Compound, Space group, Case, Theory, Result
Pd2IrO6, Pnnm, -, DFT (r2SCAN), bulk modulus 206 GPa
Ca1 Cd2 O4 Rb2, C2/m, -, DFT (r2SCAN), mean on site force constant (Rb) 46 N/m; mean on site force constant (Ca) 106 N/m; mean on site force constant (Cd) 175 N/m; mean on site force constant (O) 117 N/m
film of FePt(001) on BeS(110), -, -, r²SCAN+rVV10, shortest distance across 2.26 Å; interface dipole -0.0354 eV
Ca1 La2 Pt3, P4/mmm, -, DFT-PBEsol, density of states within about 0.4 eV of the Fermi level 0.522 states/eV per atom; highest zone-centre vibration of the computed cell 212.9 cm⁻¹
Co15 Ga16 U1, Fm-3m, (100) facet, DFT (r2SCAN), surface energy 1.43 J/m²
Bi1 Rb6 Sb1, P-6m2, -, r²SCAN+rVV10 shifted to the HSE06 gap, calculated onset above band gap 0.21 eV; onset of direct absorption at 10 per μm 1.69 eV; direct absorption at 589 nm 26 per μm; efficiency of an ideal solar cell 0.5 μm thick by direct absorption 10.6 %
Sb1 Sc1 Te1, Pnma, -, r²SCAN+rVV10, "electrons per atom (filled shells, Te 5s) 1.8; band centre from the valence band top (filled shells, Te 5s) -11.70 eV; electrons per atom (filled shells, Te 5p) 4.5; band centre from the valence band top (filled shells, Te 5p) -3.26 eV"
wurtzite-derived MgGeN2, -, native Ge interstitial, r²SCAN with HSE06 band edges, transition level above valence band (0/-1) 3.17 eV; transition level below conduction band (0/-1) 0.97 eV
ordered Cd0.5Zn0.5Te, P-4m2, substitutional vanadium on the Zn site, hybrid DFT (HSE06), transition level above valence band (+1/0) 0.52 eV; transition level below conduction band (+1/0) 1.29 eV
At1 Ba2 Cs1 O6, R-3, at the lattice parameters of RbBa2O6At, PET-MAD-S 1.6 (machine-learned potential), lowest optical phonon at the zone centre (negative if imaginary) 65.13 cm⁻¹
Hf2 Nb1 Rh6 Zn3, Immm, "-2.25% strain along [010], no Poisson relaxation", DFT (r2SCAN), "density of states within about 0.4 eV of the Fermi level 0.401 states/eV per atom; energy relative to the unstrained cell 6.223 meV/atom; uniaxial stress, positive in tension -6.251 GPa"
ZrP2, P4/nmm, -, DFT (r2SCAN), mean Bader basin volume (Zr) 12.5 Å³; mean Bader basin volume (P) 19.1 Å³